CaCuGe in Pnma
functional: r2SCAN
colour CIELAB (L*): 75
colour CIELAB (a*): -3
colour CIELAB (b*): -4
colour CIELAB (C*): 6

RbPuVF6 in Imma
functional: r2SCAN+U
energy above hull: 90 meV/atom
density: 5.46 g/cm³